PtInS4 (platinum indium sulfide) (space group P-1, #2) by r2SCAN+rVV10 -> unit cell volume (Z = 12) 1570 Å³
ZnSO4 (space group I-4) by PBEsol -> unit cell volume (12 atoms) 181.9 Å³, volume per atom 15.16 Å³